We ran r²SCAN on PbLa3VO8 (Cmcm) and found that its static relative permittivity is 18.2.
When SrGeH6 (Fm-3m) is calculated with PBEsol+D3(BJ)-ATM, the static relative permittivity is 8.4.
We ran r²SCAN on SrP2O6 (strontium metaphosphate) (P21/c) and found that its static relative permittivity is 6.4.
When Na2SrAsF (P4/mmm) is calculated with GGA-PBEsol (remark: doubtful), the static relative permittivity is 33.3.
When HfSn2SiO8 (Immm) is calculated with GGA-PBEsol, the static relative permittivity is 25.1.
We ran r²SCAN on YHSe (P-6m2) and found that its static relative permittivity is 13.8.
We ran GGA-PBEsol on beta-antimony dioxide and found that its static relative permittivity is 20.8. In experiments on SbO2 (Pna21), the static permittivity is 10.1 (at about 2 MHz).
When tetragonal SiS2 (I-42d) is calculated with r²SCAN, the static relative permittivity is 7.1.